At the DFT-PBEsol level, hexagonal CaPdO3 in P6_322, no. 182 shows a volume of the conventional unit cell (Z = 2) of 133.8 Å³.

According to r2SCAN+rVV10, trigonal NaSrIrCl6 in P-31c, no. 163 has a conventional cell volume (18 atoms) of 454.9 Å³.

According to DFT (r2SCAN), orthorhombic Zn3AlAsS3 in Pmn2_1, no. 31 has a unit cell volume of 326.4 Å³, a number of formula units Z of 2 and a volume per atom of 20.40 Å³.

At the DFT (LDA) level, tetragonal K2Mg5Sn3 in I4/mmm, no. 139 shows a volume of the unit cell of 542.2 Å³ and a number of formula units Z of 2.

According to vdW-DF2, rhombohedral FrKCl2 in R-3m, no. 166 has a volume of the conventional unit cell (hexagonal axes) of 465.6 Å³ and a number of atoms in the cell of 12.

At the DFT-PBEsol level, tetragonal Ba2LaAgF8 in I4/mmm, no. 139 shows a cell volume V of 421.5 Å³, a number of atoms in the cell of 24 and a volume per atom of 17.56 Å³.

At the vdW-DF-C09 level, TaTe4 in P4/mcc shows a cell volume V of 288.6 Å³, a number of atoms in the cell of 10 and a volume per atom of 28.86 Å³.

At the hybrid DFT (HSE06) level, V3Nb2Al in P4/mmm shows a cell volume V (Z = 1) of 90.56 Å³ and a volume per atom of 15.09 Å³.

At the DFT (LDA) level, trigonal CdNiO2 in P3m1, no. 156 shows a volume of the unit cell (Z = 1) of 51.07 Å³.

According to DFT (r2SCAN), cubic LiPdGa2 in Fm-3m, no. 225 has a unit-cell volume (Z = 4) of 228.0 Å³.

According to DFT-PBEsol, half-Heusler CuMgSb has a volume of the conventional unit cell of 233.7 Å³, a number of atoms in the cell of 12 and a volume per atom of 19.48 Å³.

At the PW91 level, rhombohedral AgAlPt3O8 in R3m, no. 160 shows a unit cell volume (hexagonal axes, 39 atoms) of 476.5 Å³ and a volume per atom of 12.22 Å³.

According to DFT (r2SCAN), orthorhombic HfTe in Pnma, no. 62 has a unit cell volume of 191.4 Å³, a number of formula units Z of 4 and a volume per atom of 23.93 Å³.

At the MACE-MPA-0 (machine-learned potential) level, orthorhombic MnCoPdNi in Pmm2, no. 25 shows a unit-cell volume of 51.64 Å³ and a number of formula units Z of 1.

According to DFT (r2SCAN), tetragonal triuranium silicide (U3Si) in I4/mmm, no. 139 has a unit cell volume (16 atoms) of 304.5 Å³.

At the DFT (LDA) level, orthorhombic titanium monosilicide (TiSi) in Cmmm, no. 65 shows a unit cell volume of 54.94 Å³, a number of formula units Z of 2 and a volume per atom of 13.74 Å³.